First-principles data

Task: estimate the r²SCAN result for Sr$_7$W$_4$O$_{19}$ (strontium tungsten oxide) in No. 12.
Answer: V/N 13.2 Å3/atom

Q: What does r²SCAN give for Ag2MnInS4 in I-4 (remark: without LO-TO splitting)?
A: The highest optical phonon frequency at Γ is 317 1/cm.

Q: What does r²SCAN give for HfTaWMo intermetallic in No. 35?
A: The room-temperature resistivity is 18.1 micro-ohm cm.

Q: What does r2SCAN+U give for SrV3O7 in Pmmn?
A: The mass per unit volume is 3.92 g/cm3 and the ΔE vs. competing phases is 10 meV atom⁻¹.

Task: estimate the GGA-PBEsol result for W$_2$TiVO$_8$ (tungsten titanium vanadium oxide) in No. 65 (remark: not the ground state).
Answer: D(E) averaged from about 0.4 eV below to about 0.4 eV above E$_F$ 0.395 states/eV per atom, spin polarization P close to the Fermi level 15.93 % and largest local spin magnetic moment μ$_{spin}$ 1.210 μB

Q: What does r2SCAN+rVV10 give for amorphous In2O3-ZnO-Al2O3 (molar ratio 40.7:51.9:7.4) (remark: a learned potential made the glass; this method failed its lab check; its conductivities tend to be low)?
A: The κ$_{AF}$ at 600 K is 0.847 W m⁻¹ K⁻¹.

Task: estimate the r²SCAN result for Hg$_2$BeTe$_3$ (mercury beryllium telluride) in No. 9 (temperature: 300).
Answer: r2SCAN-BTE phonon thermal conductivity at 300 K, maximised over all directions 0.88 W m⁻¹ K⁻¹, isotope-pure κ$_{ph}$ at T = 300 K, averaged over directions (BTE, r2SCAN) 0.78 W m⁻¹ K⁻¹, four-phonon scattering fraction for heat-carrying modes at 300 K from the Boltzmann transport equation with r2SCAN 26.9 %, phonon mean free path at 50% cumulative lattice thermal conductivity at 300 K (BTE, r2SCAN) 85.5 nm, aa component of the lattice thermal conductivity tensor at 300 K (BTE with r2SCAN force constants) 0.76 W m⁻¹ K⁻¹ and lattice contribution to the thermal conductivity along b at 300 K (Boltzmann transport, r2SCAN meta-GGA) 0.70 W m⁻¹ K⁻¹

Task: estimate the r2SCAN+rVV10 with HSE06 band edges result for H$_{i}$ in beta-SeO$_2$ (at the chemical potential limit most favorable to the defect) (remark: The perfect crystal gains by a distortion that a defect or a carrier set off in another calculation, so it is probably unstable at 0 K, and these numbers are for the undistorted form).
Answer: formation energy (E$_F$ = E$_g$/2) 0.66 eV